Calculated properties

crystal	space group	case	theory	remark	defect formation enthalpy with the Fermi energy at midgap [eV]
orthorhombic BiSbSe₃	-	point defect Se_Bi, growth conditions most conducive to defect formation	r2SCAN+rVV10 with HSE06 band edges	-	0.59
hexagonal Ba₅ClO₁₅Re₃	P6₃cm, hexagonal	point defect Clᵢ, growth conditions most conducive to defect formation	r2SCAN with HSE06 band edges	-	2.52
BiGeTe3	P-31m	Te vacancy, in the growth that favours it most	r2SCAN+rVV10 with HSE06 band edges	further charges may be stable	1.10
orthorhombic Ge₄Se₉	Pca2₁, orthorhombic	point defect v_Ge, lattice site 4a (0.17 0.81 0.92), growth environment most favourable for its incorporation	r2SCAN+rVV10 with HSE06 band edges	further charges may be stable	1.25
CuMg2AlSe4	I-42m	Cu on Mg's site, in the growth that favours it most	r2SCAN with HSE06 band edges	further charges may be stable	0.10
tetragonal Al₂SiTe	I4̄2d, tetragonal	point defect Ti_Al, growth conditions most conducive to defect formation	r2SCAN+rVV10 with HSE06 band edges	-	2.75
rhombohedral GaIn₃O₆	R3̄, rhombohedral	point defect Mg_In, growth conditions most conducive to defect formation	r2SCAN with HSE06 band edges	further charges may be stable	1.65
ilmenite-type O₃SnZn	R3̄, rhombohedral	point defect Al_Sn, growth conditions most conducive to defect formation	r2SCAN with HSE06 band edges	further charges may be stable	1.52
Sc3Ga5O12	Ia-3d	Sm on Sc's site, in the growth that favours it most	r2SCAN with HSE06 band edges	-	-0.01
tetragonal Li₈N₂Te	I4₁md, tetragonal	point defect Mg_Li, 8b site (0, 0.15, 0.18), under growth conditions most favorable to the defect	r2SCAN with HSE06 band edges	further charges may be stable	0.63
1T-S₂Zr	-	point defect Hᵢ, growth conditions most conducive to defect formation	r2SCAN+rVV10 with HSE06 band edges	further charges may be stable	0.79
benitoite-type BaO₉Si₄	-	point defect F_O, 6k site at (0.4, 0.26, 0.25), growth conditions most favorable to the defect	r2SCAN with HSE06 band edges	-	1.74
AgBiF4	P4/mmm	F vacancy, in the growth that favours it most	r2SCAN with HSE06 band edges	-	1.29
double perovskite Ca₂INaO₆	-	point defect v_Ca, at the chemical potentials of the host's decomposition phases	r2SCAN with HSE06 band edges	-	3.03
Ca3Ge4	P63/m	C on Ge's site, site 2d at 2/3 1/3 0.25, in the growth that favours it most	r2SCAN with HSE06 band edges	-	2.30
monoclinic GeSc₂Te₄	C2/m, monoclinic	point defect Hᵢ, growth conditions most conducive to defect formation	r2SCAN+rVV10 with HSE06 band edges	-	1.44